Calculated properties

| Compound | Space group | Theory | Result |
|---|---|---|---|
| intermetallic W2Rh9Pt | P4/mmm, No. 123 | r2SCAN meta-GGA | N(EF) with SOC 0.80 per eV per atom; cohesive energy Ec including the spin-orbit interaction 5.83 eV/atom |
| intermetallic Zr5FePt2 | Pbam, No. 55 | r2SCAN meta-GGA | N(EF) with SOC 0.90 per eV per atom; cohesive energy Ec including the spin-orbit interaction 5.94 eV/atom |
| Pd5HgAs | P4/mmm | r2SCAN meta-GGA | N(EF) with SOC 0.36 per eV per atom |
| LaPdAuSi2 | I-4m2 | r2SCAN meta-GGA | N(EF) with SOC 0.36 per eV per atom |